When tetragonal intermetallic LaZn2Al2 in P4/mmm is calculated with r²SCAN, the electron-phonon resistivity at 300 K is 16.0 μΩ cm.

We ran r2SCAN+rVV10 on orthorhombic AsPO4(011) in Pnma (terminated by As over O) and found that its surface energy is 0.67 J m-2.

When In0.0625Al0.9375N/AlN on In0.0625Al0.9375N(0001) is calculated with HSE06+SOC (remark: this method failed a lab check: barrier for holes), the valence band offset of In0.0625Al0.9375N with respect to AlN is 0.0444 eV.

We ran AK13 on SnBi4S7 in Cm (on the lattice of GeBi4S7) and found that its theoretical Eg (direct) is 0.981 eV.

When Ce2N2S in P-3m1 is calculated with r2SCAN shifted to the HSE06 gap, the refractive index extrapolated to infinite wavelength is 3.09, the high-frequency dielectric constant is 9.53, the n(589 nm) is 4.06, the static electronic birefringence is 0.006, the birefringence at a wavelength of 589 nm is 0.004 and the E_onset (direct absorption, α = 1/μm) is 2.14 eV.

We ran r²SCAN on a self-trapped electron in stannite Cu2CdSnS4 in I-42m (remark: no self-trapped carrier was found) and found that its polaron stabilization energy is 0.00 eV.

We ran r²SCAN on GdAl2Si2 in P-3m1 and found that its mean ε2 over 800–2500 nm (interband only, no Drude term) is 16.

We ran r2SCAN+SOC on hole carriers in orthorhombic BaLaAlO4 (barium lanthanum aluminum oxide) in P212121 and found that its thermopower at 300 K for a doping level of 1e+18 cm⁻³ is 751 μV/K, its thermopower at 300 K for a doping level of 1e+19 cm⁻³ is 553 μV/K, its thermopower at 300 K for a doping level of 1e+20 cm⁻³ is 355 μV/K and its thermopower at 300 K for a doping level of 1e+21 cm⁻³ is 159 μV/K.

When hexagonal SnSeS in P63mc is calculated with r2SCAN+rVV10, the rigidity modulus is 22.0 GPa, the elastic modulus is 54.4 GPa, the Poisson's ratio ν is 0.23, the D_calc is 5.17 g/cm³, the modulus of hydrostatic compression is 25.1 GPa and the elastic anisotropy (universal index) is 4.0.

We ran HSE on MoPt2Au in P4/mmm and found that its mean atomic volume is 15.7 Å³/atom.

We ran r2SCAN+rVV10 with HSE06 band edges on interstitial Cd in MgCdTe2 in P3m1 (in the growth that favours it most) (remark: further charges may be stable) and found that its formation energy (charge +2, Fermi level at VBM) is -0.63 eV, its formation energy (charge +1, Fermi level at VBM) is 0.30 eV and its formation energy (charge 0, Fermi level at VBM) is 1.58 eV.

We ran r²SCAN on orthorhombic intermetallic CaY5Pd6 in Immm and found that its mean Ca Bader volume is 13.7 Å³, its mean Y Bader volume is 15.5 Å³ and its mean Pd Bader volume is 27.7 Å³.

When tetragonal intermetallic Ti2VCo3 in P4/mmm is calculated with r²SCAN, the mean atomic volume is 12.9 Å³/atom.

We ran r²SCAN on orthorhombic intermetallic YAgZn2 in Cmcm and found that its average net Bader charge per Y atom is 1.67 e, its average net Bader charge per Ag atom is -0.92 e and its average net Bader charge per Zn atom is -0.37 e.

We ran r²SCAN on SrPdP in P63/mmc and found that its density of electronic states g(E) within roughly 0.2 eV on either side of the Fermi level is 0.535 states/eV per atom.

When OsSi (P213) is measured, the band gap is 0.34 eV (cubic). We ran HSE on FeSi-type osmium monosilicide in P213 and found that its theoretical Eg (direct) is 1.227 eV.

When MgZnS2 in I-42d is calculated with r²SCAN, the per-axis rms displacement of Mg atoms from equilibrium at 298 K is 0.107 Å, the per-axis rms displacement of Zn atoms from equilibrium at 298 K is 0.107 Å and the per-axis rms displacement of S atoms from equilibrium at 298 K is 0.097 Å.

We ran DFT-LDA on tetragonal intermetallic FeNi9Pd2 in P4/mmm and found that its magnetic moment per atom is 0.77 μB/atom.

When tetragonal ordered Hg0.5Zn0.5Se in I-42d is calculated with r2SCAN+SOC (remark: The undoped crystal's own electrons and holes change the coefficient by 10 μV/K or more up to 10¹⁸ per cm³ at 600 K and up to 10¹⁹ at 900 K, and the second set's often at heavier doping and lower temperature too. Those values, of which some even have their sign reversed, hang on the gap, and on giving electrons and holes the same relaxation time. r2SCAN usually makes a gap too narrow. HSE06 gives these bands a gap of 0.92 eV), the intrinsic electron or hole concentration at 300 K is 1e+15 cm^-3, the intrinsic electron or hole concentration at 600 K is 1.7e+17 cm^-3 and the intrinsic electron or hole concentration at 900 K is 1.3e+18 cm^-3.

When C7H9N2NaO6 in P-1 is calculated with r2SCAN+SOC (remark: The undoped crystal's own electrons and holes change the coefficient by 10 μV/K or more up to 10¹⁸ per cm³ at 900 K, and the second set's often at heavier doping and lower temperature too. Those values hang on the gap, and on giving electrons and holes the same relaxation time. r2SCAN usually makes a gap too narrow. HSE06 gives these bands a gap of 2.17 eV; The holes are so heavy that they may hop rather than move in bands, which the calculation assumes), the ratio of electrical conductivity to relaxation time along the highest-conductivity axis at 900 K without doping is 0.0045 ×10¹⁸ per Ω m s and the undoped σ/τ along the second-best conducting axis at 900 K is 5.9e-05 ×10¹⁸ per Ω m s.

We ran r2SCAN with HSE06 band edges on a LaGa2 contact to β-Ga2O3(001) (remark: this method failed its lab check) and found that its φBn is 0.01 eV and its φBp is 4.18 eV.

We ran r²SCAN on the Mössbauer hyperfine parameters of 119Sn in tetragonal intermetallic CaLa4Sn15 in P4/mmm and found that its average Mössbauer isomer shift (IS) referenced to CaSnO3 or SnO2 is 2.50 mm/s.

We ran r2SCAN+rVV10 shifted to the HSE06 gap on CaAcBiTe in R3m and found that its theoretical optical absorption onset relative to Eg is 0.65 eV, its E_onset (direct absorption, α = 10/μm) is 1.70 eV, its absorption coefficient at 589 nm from direct transitions is 18 per μm and its theoretical maximum power conversion efficiency of a 0.5 μm thick solar cell from direct absorption is 14.0 %.

When tetragonal intermetallic HfTaAg in P4/nmm is calculated with r²SCAN, the E_form is -0.04 eV/atom.